First-principles data

NbHf2Sc3N6 in C2/m; r2SCAN; E_hull: 48 meV/atom; cohesive energy per atom: 6.98 eV/atom; DOS at EF: 0.32 per eV per atom; γ_bare: 9.0 mJ/(mol K²); ρ: 8.20 g cm⁻³; formation enthalpy with spin-orbit coupling: -1.983 eV/atom
Cu4KCl7 in Pmn21; r2SCAN+U+rVV10; E_hull: 33 meV/atom; DOS at EF: 0.15 per eV per atom; γ_bare: 4.2 mJ/(mol K²); ρ: 3.33 g cm⁻³
Ba2Au3Sn in Imm2; r2SCAN; E_hull: 53 meV/atom; cohesive energy per atom: 3.69 eV/atom; DOS at EF: 0.47 per eV per atom; γ_bare: 6.66 mJ/(mol K²); ρ: 8.94 g cm⁻³; formation enthalpy with spin-orbit coupling: -0.756 eV/atom
Al6Rh5Mg in Immm; r2SCAN; E_hull: 62 meV/atom; cohesive energy per atom: 5.14 eV/atom; DOS at EF: 0.30 per eV per atom; γ_bare: 8.4 mJ/(mol K²); ρ: 7.06 g cm⁻³
Eu3TiO6 in Cmc21; r2SCAN; E_hull: 0.0 meV/atom; cohesive energy per atom: 6.18 eV/atom; DOS at EF: 1.02 per eV per atom; γ_bare: 24.0 mJ/(mol K²); ρ: 6.69 g cm⁻³
CeNbGe3 in P63/mmc; r2SCAN; E_hull: 0.0 meV/atom; cohesive energy per atom: 5.04 eV/atom; DOS at EF: 0.47 per eV per atom; γ_bare: 5.50 mJ/(mol K²); ρ: 7.36 g cm⁻³
PtCo2Ti in P4/mmm; r2SCAN; E_hull: 10 meV/atom; cohesive energy per atom: 5.45 eV/atom; DOS at EF: 0.56 per eV per atom; γ_bare: 5.28 mJ/(mol K²); ρ: 11.61 g cm⁻³; formation enthalpy with spin-orbit coupling: -0.490 eV/atom
Ti3FeS6 in P-31c; r2SCAN; E_hull: 52 meV/atom; cohesive energy per atom: 4.99 eV/atom; DOS at EF: 0.12 per eV per atom; γ_bare: 2.8 mJ/(mol K²); ρ: 3.61 g cm⁻³ [observed: Fe0.3333TiS2 (alloy): Sommerfeld coefficient = 30 mJ/(mol K²)]
Zr7PS12 in R-3; r2SCAN; E_hull: 66 meV/atom; cohesive energy per atom: 5.64 eV/atom; DOS at EF: 0.28 per eV per atom; γ_bare: 13.0 mJ/(mol K²); ρ: 3.81 g cm⁻³
Al4PdIrY2 in Amm2; r2SCAN; E_hull: 28 meV/atom; cohesive energy per atom: 5.11 eV/atom; DOS at EF: 0.58 per eV per atom; γ_bare: 10.88 mJ/(mol K²); ρ: 6.37 g cm⁻³; formation enthalpy with spin-orbit coupling: -0.882 eV/atom
CaPdPtIn in F-43m; r2SCAN; E_hull: 116 meV/atom; cohesive energy per atom: 4.30 eV/atom; DOS at EF: 0.44 per eV per atom; γ_bare: 4.12 mJ/(mol K²); ρ: 10.01 g cm⁻³; formation enthalpy with spin-orbit coupling: -0.707 eV/atom
Al3GaAg4Sr2 in P-4m2; r2SCAN; E_hull: 81 meV/atom; cohesive energy per atom: 3.13 eV/atom; DOS at EF: 0.47 per eV per atom; γ_bare: 11.0 mJ/(mol K²); ρ: 5.72 g cm⁻³